Q: What does LDA give for orthorhombic CuPdCoFe (Pmmm) (remark: another spin order may be lower)?
A: The total magnetic moment is 4.78 μB per formula unit.

Q: What does vdW-DF3-opt2 give for trigonal CdPO₃ (P3̄1m)?
A: The net magnetic moment is 0.00 μB per formula unit.

Task: estimate the r2SCAN+rVV10 result for rhombohedral rubidium niobate (RbNbO₃) (R3m).
Answer: total spin moment 0.00 μB per formula unit

Task: estimate the r2SCAN result for W4Ga (Fmmm).
Answer: magnetic moment 0.00 μB/formula unit

Task: estimate the LDA result for tetragonal AuRh₂Co (I4̄m2) (remark: another spin order may be lower).
Answer: magnetic moment 2.82 μB per formula unit

Q: What does r2SCAN give for CuPtO2 (Pmna)?
A: The net moment per formula unit is 0.00 μB.

Task: estimate the r2SCAN result for trigonal Ir₂SrO₆ (P3̄1m) (remark: other calculations of this phase find no net moment).
Answer: total spin moment 2.11 μB per formula unit

Q: What does r2SCAN give for trigonal Mg₂BaP₂ (P3̄m1)?
A: The total spin moment is 0.00 μB per formula unit.

Q: What does r2SCAN give for rhombohedral NpAcN₃ (R3̄c)?
A: The magnetic moment is 0.00 μB per formula unit.

Q: What does r2SCAN give for monoclinic Ag₃RbTe₂ (C2/m)?
A: The total magnetic moment is 0.00 μB per formula unit.

Task: estimate the r2SCAN result for hexagonal AlPtTi (P6₃/mmc).
Answer: magnetic moment 0.00 μB per formula unit

Task: estimate the LDA result for trigonal InNi₂PdCo (P3m1) (remark: another spin order may be lower).
Answer: total spin moment per formula unit 2.65 μB

Q: What does r2SCAN give for monoclinic Ni₇Pt₅ (Cm) (remark: another spin order may be lower)?
A: The magnetic moment is 7.46 μB per formula unit.

Q: What does r2SCAN give for SrCaV2O6 (Cmcm) (remark: another spin order may be lower)?
A: The net moment is 2.0 μB/formula unit.

Q: What does r2SCAN give for cubic Bi₄Ba₃NaO₁₂ (Im3̄m)?
A: The total spin moment per formula unit is 0.00 μB.

Task: estimate the r2SCAN+rVV10 result for orthorhombic AuCs₄SbCl₁₀ (Cmmm).
Answer: net moment 0.00 μB/formula unit

Q: What does r2SCAN give for trigonal Zr₂ScN₃ (P3̄m1)?
A: The net magnetic moment is 0.00 μB per formula unit.

Q: What does r2SCAN give for tetragonal Al₈Ni₄Zr (I4/mmm)?
A: The magnetic moment is 0.00 μB per formula unit.

Task: estimate the PBE result for cubic rhenium monosilicide (ReSi) (Pm3̄m).
Answer: net moment 0.00 μB/formula unit

Q: What does r2SCAN+rVV10 give for orthorhombic Al₂SeF₄ (Cmmm)?
A: The magnetic moment is 0.00 μB per formula unit.

Task: estimate the r2SCAN result for triclinic Al₁₃Li₁₂O₂₆ (P1) (remark: the magnetic order is undecided).
Answer: total magnetic moment per formula unit 1.00 μB

Q: What does r2SCANh give for monoclinic antimony telluride iodide (SbTeI) (C2/m)?
A: The total magnetic moment is 0.00 μB/formula unit.

Task: estimate the r2SCAN result for BaMnPBi (I4/mmm).
Answer: total magnetic moment per formula unit 0.00 μB

Task: estimate the PBE result for hexagonal V₃GeS₄O (P6̄m2) (remark: another spin order may be lower).
Answer: net magnetic moment 6.60 μB/formula unit

Task: estimate the r2SCAN+U result for triclinic V₉SiO₂₅ (P1̄) (remark: the magnetic order is undecided).
Answer: total magnetic moment 1.00 μB per formula unit

Q: What does HSE06 give for orthorhombic Zn₄CdSe₄S (Imm2)?
A: The total magnetic moment is 0.00 μB per formula unit.

Task: estimate the r2SCAN result for orthorhombic ZrLa₂O₅ (Pmmn).
Answer: total spin moment 0.00 μB per formula unit

Task: estimate the PBEsol result for rhombohedral MnIn₄CuSe₈ (R3m).
Answer: total magnetic moment 3.95 μB per formula unit

Task: estimate the HSE06 result for monoclinic TaTi₂CrN₄ (P2/m) (remark: another spin order may be lower).
Answer: magnetic moment per formula unit 2.17 μB

Task: estimate the r2SCAN result for monoclinic TiU₂K₃S₆ (C2/m).
Answer: magnetic moment per formula unit 7.00 μB

Q: What does PBE give for LuYRh2 (Fm-3m)?
A: The total magnetic moment is 0.00 μB per formula unit.

Q: What does r2SCAN+rVV10 give for cubic Ti₃YN₄ (Pm3̄m) (remark: the magnetic order is undecided)?
A: The net magnetic moment is 0.00 μB per formula unit.